- La2MgIn3 in No. 69: r²SCAN ε″ (interband, 0.5 eV) 42, ε″ (interband, 0.75 eV) 27, ε″ (interband, 1 eV) 26, ε″ (interband, 1.25 eV) 20, ε″ (interband, 1.5 eV) 30, ε″ (interband, 2 eV) 20
- MgRh4Se8 in No. 216: r²SCAN ε″ (interband, 3 eV) 12, ε″ (interband, 5 eV) 6.3
- Hf4RhPd in No. 65: r²SCAN ε″ (interband, 0.5 eV) 49, ε″ (interband, 0.75 eV) 42, ε″ (interband, 1 eV) 27, ε″ (interband, 1.25 eV) 25, ε″ (interband, 1.5 eV) 27, ε″ (interband, 2 eV) 26
- Au2PdGa in No. 123: r²SCAN ε″ (interband, 0.5 eV) 25, ε″ (interband, 0.75 eV) 15, ε″ (interband, 1 eV) 12, ε″ (interband, 1.25 eV) 20, ε″ (interband, 1.5 eV) 25, ε″ (interband, 2 eV) 19
- Rh2PdGa2 in P4/mbm: r²SCAN ε″ (interband, 0.5 eV) 68, ε″ (interband, 0.75 eV) 63, ε″ (interband, 1 eV) 42, ε″ (interband, 1.25 eV) 28, ε″ (interband, 1.5 eV) 22, ε″ (interband, 2 eV) 18
- Pt3Cu3Al2 in No. 47: r²SCAN ε″ (interband, 0.5 eV) 63, ε″ (interband, 0.75 eV) 62, ε″ (interband, 1 eV) 47, ε″ (interband, 1.25 eV) 35, ε″ (interband, 1.5 eV) 27, ε″ (interband, 2 eV) 18
- BaPd4Al8 in I4/mmm: r²SCAN ε″ (interband, 0.5 eV) 61, ε″ (interband, 0.75 eV) 35, ε″ (interband, 1 eV) 38, ε″ (interband, 1.25 eV) 36, ε″ (interband, 1.5 eV) 25, ε″ (interband, 2 eV) 18
- Au4Bi in No. 74: r²SCAN ε″ (interband, 0.5 eV) 91, ε″ (interband, 0.75 eV) 64, ε″ (interband, 1 eV) 53, ε″ (interband, 1.25 eV) 38, ε″ (interband, 1.5 eV) 29, ε″ (interband, 2 eV) 22
- Hf2Sb in No. 139: r²SCAN ε″ (interband, 0.5 eV) 32, ε″ (interband, 0.75 eV) 22, ε″ (interband, 1 eV) 21, ε″ (interband, 1.25 eV) 20, ε″ (interband, 1.5 eV) 23, ε″ (interband, 2 eV) 21
- Rb4NaZn3F12 in No. 229: r²SCAN ε″ (interband, 3 eV) 0.83, ε″ (interband, 5 eV) 0.00
- NdNiAl4 in No. 63: r²SCAN ε″ (interband, 0.5 eV) 60, ε″ (interband, 0.75 eV) 46, ε″ (interband, 1 eV) 34, ε″ (interband, 1.25 eV) 30, ε″ (interband, 1.5 eV) 28, ε″ (interband, 2 eV) 23
- Ag2HgGeO4 in No. 42: r²SCAN ε″ (interband, 0.5 eV) 2.7, ε″ (interband, 0.75 eV) 2.2, ε″ (interband, 1 eV) 2.2, ε″ (interband, 1.25 eV) 2.0, ε″ (interband, 1.5 eV) 1.8, ε″ (interband, 2 eV) 1.7
- Fe2RhCu in No. 123: r²SCAN ε″ (interband, 0.5 eV) 49, ε″ (interband, 0.75 eV) 30, ε″ (interband, 1 eV) 26, ε″ (interband, 1.25 eV) 29, ε″ (interband, 1.5 eV) 30, ε″ (interband, 2 eV) 24
- Mg3ZnSn3 in No. 65: r²SCAN ε″ (interband, 3 eV) 9.2, ε″ (interband, 5 eV) 3.3
- Ba2Au3Ga4Sb in P-4m2: r²SCAN ε″ (interband, 0.5 eV) 68, ε″ (interband, 0.75 eV) 60, ε″ (interband, 1 eV) 46, ε″ (interband, 1.25 eV) 32, ε″ (interband, 1.5 eV) 24, ε″ (interband, 2 eV) 19
- Pd2Pt3Ga2 in No. 12: r²SCAN ε″ (interband, 0.5 eV) 57, ε″ (interband, 0.75 eV) 47, ε″ (interband, 1 eV) 32, ε″ (interband, 1.25 eV) 27, ε″ (interband, 1.5 eV) 27, ε″ (interband, 2 eV) 21